DFT results

## Ge2ON2 in Cmc2_1, N interstitial, at the chemical potentials of the host's decomposition phases
r2SCAN with HSE06 band edges results
remark: further charges may be stable
formation energy (charge +3, Fermi level at VBM): 0.48 eV
formation energy (charge +2, Fermi level at VBM): 1.46 eV
formation energy (charge +1, Fermi level at VBM): 2.41 eV
formation energy (charge 0, Fermi level at VBM): 3.58 eV
formation energy (charge -1, Fermi level at VBM): 7.35 eV
formation energy (charge -2, Fermi level at VBM): 11.38 eV

## AsTe2 in C2
rev-vdW-DF2 results
net magnetization: 0.0 Bohr magnetons per atom